formula  symmetry  theory  result
beta-SnF2  P212121  PBE  cell volume 232.2 Å³; number of atoms in the cell 12
Sr<sub>2</sub>NiCoN<sub>2</sub>  P4<sub>2</sub>/mnm, tetragonal  r2SCAN  conventional cell volume (Z = 2) 200.4 Å³; volume per atom 16.70 Å³